Computed values

| Formula | Theory | Remark | Valence offset (film less substrate) [eV] | Conduction offset (film less substrate) [eV] |
|---|---|---|---|---|
| InP (110) deposited on MgTe₂ (110) | r2SCAN+rVV10 with HSE06 band edges | - | -0.11 | -0.47 |
| Pmn21 Cu2MgSiSe4(010) on I4/mmm Ca4As2O(101) | r2SCAN+rVV10 with HSE06 band edges | - | -0.74 | -0.48 |
| ZnSe (100) deposited on CuScO₂ (112̄0) | r2SCAN+rVV10 with HSE06 band edges | - | 0.390 | -0.921 |
| MgGeAs₂ (110) deposited on AgAlSe₂ (110) | HSE | not checked against measurements | 0.76 | -0.02 |
| Ag₂SiS₃ (101̄) deposited on hexagonal MoS₂ (0001) | r2SCAN+rVV10 with HSE06 band edges | - | -0.370 | 0.691 |
| P-3m1 MgCl2(0001) on P42/mmc PtS(100) | r2SCAN+rVV10 with HSE06 band edges | - | -4.87 | 0.562 |
| Dy₂O₃ (110) deposited on In₂O₃ (110) | r2SCAN+rVV10 with HSE06 band edges | 4f levels left out | -0.257 | 2.63 |
| Cm ScAl3N4(010) [wurtzite (11-20)] on Pca21 Bi2MoO6(120) | r2SCAN+rVV10 with HSE06 band edges | - | 0.98 | 2.98 |